First-principles data

## Sc2Rh2In in Immm
r²SCAN results
absorption cross section per unit volume of a small sphere in water from 400 to 700 nm: 13 μm²/μm³
absorption cross section per unit volume of a small sphere in water from 700 to 1350 nm: 7.3 μm²/μm³

## Fe$_2$RuCr in P4/mmm
PBEsol+DMFT results
largest lasting magnetic moment of any d shell in the paramagnetic regime: 0.692 μB
maximum short-time (τ = 0) d-shell moment: 2.060 μB
ratio of the quasiparticle effective mass to the band mass: 1.764

## Rb2CdCl4 in I4/mmm
r²SCAN+rVV10 results
Bader volume averaged over Rb sites: 29.1 Å³
Bader volume averaged over Cd sites: 15.0 Å³
Bader volume averaged over Cl sites: 33.5 Å³

## VSn$_2$RbBr$_8$ in P$\bar{1}$
r²SCAN+U+rVV10 results
minimum V–Br interatomic distance: 2.52 Å
minimum Sn–Br interatomic distance: 2.72 Å
minimum Rb–Br interatomic distance: 3.41 Å

## sillenite-type TiBi$_{12}$O$_{20}$
HSE results
ΔH$_f$: -1.31 eV per atom

## Zr$_2$N$_2$Te in P6$_3$/mmc
HSE results
average volume per atom: 16.5 A^3/atom

## Ga$_3$Pt$_{12}$Ti in P4/mmm
r²SCAN results
worst-axis resistivity scaling figure of merit ρ$_0$ × λ: 17.4 ×10⁻¹⁶ Ω m²

## CaFe$_2$Ti$_2$P$_6$O$_{24}$ in R3
HSE results
size of the largest magnetic moment inside any iron atomic sphere: 4.04 μB